DFT results

Sr0.5Ba0.5Bi2Ta2O9 (I4/mmm), random alloy by HSE (remark: The cell didn't keep the structure that is given, since the atoms of one kind of site moved 0.47 Å together, so its values are those of a distorted form) -> bandgap to the lowest conduction state at the zone-edge wave vector (0, 0, 1) 3.74 eV
W0.881Mo0.119S2 (#194), substitutionally disordered alloy by HSE -> K-valley conduction band energy relative to the VBM 1.64 eV
(Sb0.625Bi0.375)2Se3 (#62), substitutionally disordered alloy by HSE -> band gap from the valence band maximum to the conduction band edge near k = (0, 0.14, 0) 1.58 eV, band gap from the valence band maximum to the conduction band edge near k = (0.27, 0.29, 0) 1.59 eV, bandgap to the lowest conduction state at the zone-edge wave vector (0.5, 0, 0) 1.70 eV
Ti0.1Zr0.9S3 (#11), substitutionally disordered alloy by HSE -> bandgap to the zone-center conduction band edge 1.97 eV, bandgap to the lowest conduction state at the zone-edge wave vector (0.5, 0, 0) 2.33 eV
LaLu0.625Sc0.375O3 (#62), substitutionally disordered alloy by HSE -> band gap from the valence band maximum to the conduction band edge near k = (0.05, 0.04, 0.25) 6.10 eV, bandgap to the lowest conduction state at the zone-edge wave vector (0.5, 0, 0.5) 6.46 eV
GeSnSe (Ge content 75%) (#62), substitutionally disordered alloy by HSE -> band gap from the valence band maximum to the conduction band edge near k = (0, 0.32, 0) 1.36 eV, band gap from the valence band maximum to the conduction band edge near k = (0, 0, 0.16) 1.46 eV, band gap from the valence band maximum to the conduction band edge near k = (0, 0.43, 0.1) 1.47 eV, band gap from the valence band maximum to the conduction band edge near k = (0, 0.31, 0.23) 1.48 eV, band gap from the valence band maximum to the conduction band edge near k = (0, 0.22, 0) 1.69 eV
(Bi0.104Sb0.896)2S3 (#62), substitutionally disordered alloy by HSE -> band gap from the valence band maximum to the conduction band edge near k = (0.33, 0, 0) 2.08 eV, band gap from the valence band maximum to the conduction band edge near k = (0, 0.26, 0) 2.10 eV
Pt(Se0.6285S0.3715)2 (#164), substitutionally disordered alloy by HSE -> band gap from the valence band maximum to the conduction band edge near k = (0.28, 0.33, 0.05) 0.71 eV, band gap from the valence band maximum to the conduction band edge near k = (0.11, 0.17, 0.45) 0.79 eV
InGaP (In content 49.2%) (#216), substitutionally disordered alloy by HSE -> L-valley energy gap measured from the VBM 2.29 eV, band gap from the valence band maximum to the conduction band edge near k = (0.85, 0, 0) 2.31 eV, band gap from the valence band maximum to the conduction band edge near k = (0.39, 0.39, 0.39) 2.36 eV